DFT results

Within HSE06 hybrid DFT, Sn3As2S6 (space group P-3) is found to have a unit cell volume (Z = 1) of 284.0 Å³. InGa4Sb5 (space group I-4m2) was studied in DFT (PBEsol), where its volume of the unit cell equals 594.3 Å³, its number of atoms in the cell equals 20 and its volume per atom equals 29.72 Å³. Within r²SCAN+U+rVV10, Na2Fe3O6 (space group C2/m) is found to have a unit cell volume (22 atoms) of 249.3 Å³ and a volume per atom of 11.33 Å³. Within r2SCAN meta-GGA, Ga2GeO5 (space group P2/m) is found to have a unit-cell volume (Z = 8) of 671.4 Å³. Within DFT (PBE), Dy3Os6Ni2B6 (space group Fmmm) is found to have a conventional cell volume of 899.0 Å³ and a number of formula units Z of 4. Within SevenNet-0 (machine-learned potential), Li3AsO4 (space group P-43n) is found to have a cell volume of 172.5 Å³ and a number of atoms in the cell of 16. Within DFT-LDA, KAgF4 (space group I4/mcm) is found to have a volume of the unit cell of 356.9 Å³, a number of formula units Z of 4 and a volume per atom of 14.87 Å³. Ti5Ga6 (space group Cmmm) was studied in MACE-MPA-0 (machine-learned potential), where its unit cell volume equals 347.8 Å³ and its number of formula units Z equals 2. Within r2SCAN meta-GGA, Sc3Zr2Al (space group Cmmm) is found to have a volume of the unit cell of 268.4 Å³ and a number of atoms in the cell of 12. La5RuAg4 (space group P4/mmm) was studied in r2SCAN meta-GGA, where its unit cell volume equals 266.0 Å³ and its number of formula units Z equals 1. Within vdW-DF3-opt2, HgHfS2 (space group P2/m) is found to have a unit cell volume of 198.8 Å³ and a number of formula units Z of 2. Within r2SCAN meta-GGA, TiSi2O6 (space group C2) is found to have a unit-cell volume of 258.0 Å³ and a number of formula units Z of 2. MgHg7S5Se3 (space group P3m1) was studied in r2SCAN meta-GGA, where its unit cell volume equals 431.9 Å³ and its number of formula units Z equals 1. Within MS0, RuCuP (space group F-43m) is found to have a unit cell volume of 159.1 Å³ and a number of atoms in the cell of 12. Within rev-vdW-DF2, bismuth tetroxide (space group P4_2/mnm) is found to have a unit-cell volume (6 atoms) of 97.83 Å³. Within HSE12, Ti3AlB (space group Pm-3m) is found to have a volume of the conventional unit cell (Z = 1) of 75.67 Å³ and a volume per atom of 15.13 Å³. SnPbCl4 (space group P-1) was studied in r2SCAN meta-GGA, where its cell volume V equals 359.7 Å³, its number of atoms in the cell equals 12 and its volume per atom equals 29.97 Å³. Within TPSS, Al3PN2 (space group P3m1) is found to have a conventional cell volume of 79.90 Å³ and a number of formula units Z of 1. Within r²SCAN+rVV10, thorite (thorium orthosilicate) is found to have a conventional cell volume (24 atoms) of 321.4 Å³ and a volume per atom of 13.39 Å³. Within r2SCAN meta-GGA, HfH2S (space group R3m) is found to have a unit-cell volume (hexagonal axes, Z = 3) of 131.4 Å³. ScLiHfSe4 (space group Imma) was studied in DFT (PBEsol), where its volume of the unit cell (Z = 4) equals 660.9 Å³. CdBrCl (space group Cm) was studied in r²SCAN+D4, where its unit cell volume (Z = 6) equals 493.1 Å³. ScIn3AlN5 (space group Imm2) was studied in HSE12s, where its conventional cell volume equals 279.5 Å³, its number of formula units Z equals 2 and its volume per atom equals 13.98 Å³. La3Pt2 (space group R-3) was studied in r2SCAN meta-GGA, where its unit cell volume (hexagonal axes, 45 atoms) equals 1258 Å³.